We ran r²SCAN on the B interstitial (B(i)) in Ti2GeSi in P21/m and found that its binding energy (BE) of one additional B atom is -1.36 eV, its relaxation volume Ω_rel of an interstitial boron atom is 7.6 Å³ and its change in total magnetization of the cell upon insertion of one B atom is 0.00 μ_B.